DFT results

Compound  Space group  Method  Result
YAl3C3  R3m  r²SCAN  unit-cell volume (hexagonal axes) 264.2 Å³; number of atoms in the cell 21
rhombohedral Pb3HgSnS5  R3m  r²SCAN  unit-cell volume (hexagonal axes, 30 atoms) 749.9 Å³; volume per atom 25.00 Å³
Pb3Bi(PO4)3  Cc  r2SCAN+rVV10  unit-cell volume (Z = 4) 1106 Å³
monoclinic Re3Al2Si4  C2/m  GGA-PBEsol  unit-cell volume 238.5 Å³; number of atoms in the cell 18; volume per atom 13.25 Å³
monoclinic sodium aluminium sulfate  C2/m  r2SCAN+rVV10  unit-cell volume 271.0 Å³; number of atoms in the cell 24
monoclinic NiNb2N4  C2/m  r²SCAN  unit-cell volume (Z = 20) 1709 Å³
MnFe  P4/mmm  GGA-PBEsol  unit-cell volume (Z = 1) 20.18 Å³; volume per atom 10.09 Å³
triclinic SnTaO2N  P-1  rev-vdW-DF2  unit-cell volume (10 atoms) 167.0 Å³